Calculated properties

Crystal & Space group & Case & Theory & Remark & Energy of cleavage [J/m^2] \\
\hline
HfTe2 & P-3m1 & sheet, 2 layers & LDA & - & 0.31 \\
In2Ga2SSe3 & #8 & 2D sheet, 1-layer slab & PBE+D3(BJ) & - & 0.30 \\
BiSbS3 & #11 & 2D sheet, 1-layer slab & PBE+D3(BJ) & - & 0.33 \\
Bi2OS2 & #129 & 2D sheet, 1-layer slab & r2SCAN+D3(BJ) & - & 0.62 \\
CdBiO2Cl & #11 & 2D sheet, 1-layer slab & PBE+D3(BJ) & - & 0.81 \\
SnGeSb4Te8 & #10 & 2D sheet, 2L & rev-vdW-DF2 & doubtful & 0.33 \\
InAlS3 & Cm & sheet, 2 layers & PET-OMat-S+D3(BJ) (machine-learned potential) & - & 0.33 \\
BaZrTe6 & #38 & 2D sheet, 1-layer slab & PBE+D3(BJ) & - & 0.54 \\